Computed values

crystal	symmetry	functional	result
rubidium monophosphide	Pnma	r²SCAN+rVV10	free-carrier plasma energy without interband screening 3.23 eV; lowest unscreened intraband plasma energy over electric-field directions 0.33 eV; position of the lowest plasmon resonance 2.33 eV; optical transparency window width ΔE above the plasmon 0.48 eV; solar absorptivity of the opaque material 68 %; visible transmittance T_vis at a film thickness of 10 nm 85 %
La2Pt3Ge	Pmm2	r2SCAN meta-GGA	free-carrier plasma energy without interband screening 3.39 eV; lowest unscreened intraband plasma energy over electric-field directions 3.11 eV; position of the lowest plasmon resonance 11.70 eV; plasmonic figure of merit −ε′/ε″ at 633 nm 0.06; solar absorptivity of the opaque material 45 %; visible transmittance T_vis at a film thickness of 10 nm 33 %
Sc2ZrPtO	P4/mmm	r2SCAN meta-GGA	free-carrier plasma energy without interband screening 4.02 eV; lowest unscreened intraband plasma energy over electric-field directions 3.62 eV; position of the lowest plasmon resonance 9.42 eV; solar absorptivity of the opaque material 46 %; visible transmittance T_vis at a film thickness of 10 nm 26 %; hyperbolic bandwidth 0.00 eV
PtCuAuZn	Pmmm	r2SCAN meta-GGA	free-carrier plasma energy without interband screening 6.08 eV; lowest unscreened intraband plasma energy over electric-field directions 4.44 eV; plasmonic figure of merit −ε′/ε″ at 633 nm 0.41; solar absorptivity of the opaque material 34 %; visible transmittance T_vis at a film thickness of 10 nm 24 %; hyperbolic bandwidth 0.00 eV
NpSi	Cmcm	r2SCAN meta-GGA	free-carrier plasma energy without interband screening 2.07 eV; lowest unscreened intraband plasma energy over electric-field directions 1.78 eV; position of the lowest plasmon resonance 15.02 eV; solar absorptivity of the opaque material 49 %; visible transmittance T_vis at a film thickness of 10 nm 28 %; hyperbolic bandwidth 0.00 eV
CrRuRhSi	F-43m	r2SCAN meta-GGA	free-carrier plasma energy without interband screening 1.51 eV; position of the lowest plasmon resonance 19.92 eV; solar absorptivity of the opaque material 47 %; visible transmittance T_vis at a film thickness of 10 nm 16 %; average interband ε₂ between 800 and 2500 nm 21
SrPdZnSn2	P4/nmm	r2SCAN meta-GGA	free-carrier plasma energy without interband screening 4.95 eV; lowest unscreened intraband plasma energy over electric-field directions 3.73 eV; position of the lowest plasmon resonance 11.99 eV; plasmonic figure of merit −ε′/ε″ at 633 nm 0.41; solar absorptivity of the opaque material 39 %; visible transmittance T_vis at a film thickness of 10 nm 38 %
In3Sn	P4/mmm	r2SCAN meta-GGA	free-carrier plasma energy without interband screening 9.89 eV; lowest unscreened intraband plasma energy over electric-field directions 9.61 eV; position of the lowest plasmon resonance 11.71 eV; plasmonic figure of merit −ε′/ε″ at 633 nm 2.0; solar absorptivity of the opaque material 11 %; visible transmittance T_vis at a film thickness of 10 nm 13 %
ZrOs	Pm-3m	r2SCAN meta-GGA	free-carrier plasma energy without interband screening 4.82 eV; position of the lowest plasmon resonance 14.00 eV; solar absorptivity of the opaque material 47 %; visible transmittance T_vis at a film thickness of 10 nm 14 %; average interband ε₂ between 800 and 2500 nm 13
Pd12In3Sn	P4/mmm	r2SCAN meta-GGA	free-carrier plasma energy without interband screening 4.27 eV; lowest unscreened intraband plasma energy over electric-field directions 3.93 eV; plasmonic figure of merit −ε′/ε″ at 633 nm 0.45; solar absorptivity of the opaque material 37 %; visible transmittance T_vis at a film thickness of 10 nm 19 %; hyperbolic bandwidth 0.00 eV
NbV2C	Cmcm	r2SCAN meta-GGA	free-carrier plasma energy without interband screening 4.02 eV; lowest unscreened intraband plasma energy over electric-field directions 3.89 eV; position of the lowest plasmon resonance 23.58 eV; solar absorptivity of the opaque material 43 %; visible transmittance T_vis at a film thickness of 10 nm 18 %; hyperbolic bandwidth 0.00 eV
YScCuAl	F-43m	r2SCAN meta-GGA	free-carrier plasma energy without interband screening 3.32 eV; position of the lowest plasmon resonance 13.11 eV; plasmonic figure of merit −ε′/ε″ at 633 nm 0.04; solar absorptivity of the opaque material 49 %; visible transmittance T_vis at a film thickness of 10 nm 34 %; average interband ε₂ between 800 and 2500 nm 24
ZnIn2	I4/mcm	r2SCAN meta-GGA	free-carrier plasma energy without interband screening 8.94 eV; lowest unscreened intraband plasma energy over electric-field directions 8.87 eV; position of the lowest plasmon resonance 11.33 eV; plasmonic figure of merit −ε′/ε″ at 633 nm 2.4; solar absorptivity of the opaque material 10 %; visible transmittance T_vis at a film thickness of 10 nm 13 %
Ti4C2AsSe	P-6m2	r2SCAN meta-GGA	free-carrier plasma energy without interband screening 3.31 eV; lowest unscreened intraband plasma energy over electric-field directions 2.71 eV; position of the lowest plasmon resonance 9.72 eV; solar absorptivity of the opaque material 48 %; visible transmittance T_vis at a film thickness of 10 nm 33 %; hyperbolic bandwidth 0.00 eV
Ba3Mg7Pt4	C2/m	r2SCAN meta-GGA	free-carrier plasma energy without interband screening 3.12 eV; lowest unscreened intraband plasma energy over electric-field directions 2.66 eV; position of the lowest plasmon resonance 7.87 eV; plasmonic figure of merit −ε′/ε″ at 633 nm 0.53; solar absorptivity of the opaque material 37 %; visible transmittance T_vis at a film thickness of 10 nm 34 %
YPdCu2Ga4	R-3m	r2SCAN meta-GGA	free-carrier plasma energy without interband screening 5.36 eV; lowest unscreened intraband plasma energy over electric-field directions 3.68 eV; position of the lowest plasmon resonance 14.25 eV; solar absorptivity of the opaque material 39 %; visible transmittance T_vis at a film thickness of 10 nm 23 %; hyperbolic bandwidth 0.00 eV